First-principles data

cubic Cs3IO4 [No. 217]; r2SCAN; mass density: 4.61 g cm⁻³; formation energy ΔE_cp relative to the most competing phases: 316 meV/atom; energy of cohesion: 2.81 eV per atom
SrMgP2O7 [P-1]; r²SCAN+rVV10; mass density: 3.65 g cm⁻³; energy of cohesion: 5.74 eV per atom
rhombohedral Tl2BaS2 (thallium barium sulfide) [No. 166]; r2SCAN; mass density: 6.32 g cm⁻³; formation energy ΔE_cp relative to the most competing phases: 0 meV/atom; energy of cohesion: 3.66 eV per atom
cubic K3TeF [No. 221]; r2SCAN; mass density: 3.02 g cm⁻³; formation energy ΔE_cp relative to the most competing phases: -39 meV/atom; energy of cohesion: 3.09 eV per atom
tetragonal GaAl2InN4 (gallium aluminum indium nitride) [No. 121]; PBEsol; mass density: 5.182 g cm⁻³; avg. NN distance r_NN: 1.944 Å; lattice constant a: 4.568 Å; lattice parameter c: 9.046 Å; average distance from the In site to its 4 nearest neighbors: 2.132 Å
tetragonal CuCoBr4 (copper cobalt bromide) [No. 112]; r²SCAN+rVV10; mass density: 4.44 g cm⁻³; formation energy ΔE_cp relative to the most competing phases: 83 meV/atom; energy of cohesion: 2.93 eV per atom
orthorhombic TaCoP (tantalum cobalt phosphide) [No. 62]; r2SCAN; mass density: 11.97 g cm⁻³; formation energy ΔE_cp relative to the most competing phases: -64 meV/atom; energy of cohesion: 6.16 eV per atom; DOS(E_F): 0.43 per eV per atom
monoclinic KBeSbF6 [No. 4]; r2SCAN; mass density: 3.30 g cm⁻³; formation energy ΔE_cp relative to the most competing phases: 35 meV/atom; energy of cohesion: 4.35 eV per atom
tetragonal BeF2 (beryllium fluoride) [No. 82], no spin; r²SCAN+rVV10; mass density: 1.43 g cm⁻³; energy of cohesion: 5.36 eV per atom [lab value: BeF2 (amorphous): density 1.98 g/cm³; BeF2 (phase not stated): cohesive energy 5.13 eV per atom (heats of formation)]
tetragonal BiSBr [No. 129]; r²SCAN+rVV10; mass density: 5.88 g cm⁻³; formation energy ΔE_cp relative to the most competing phases: 157 meV/atom; energy of cohesion: 2.87 eV per atom [lab value: BiSBr (Pnma): density 6.83 g/cm³ (298 K, X-ray)]
hexagonal LaZnGa intermetallic [No. 186]; PBE; mass density: 6.47 g cm⁻³; formation energy ΔE_cp relative to the most competing phases: -21 meV/atom; energy of cohesion: 3.21 eV per atom; DOS(E_F): 0.12 per eV per atom
hexagonal SrGa intermetallic [No. 194], no spin; r2SCAN; mass density: 4.02 g cm⁻³; energy of cohesion: 2.69 eV per atom; DOS(E_F): 0.643 per eV per atom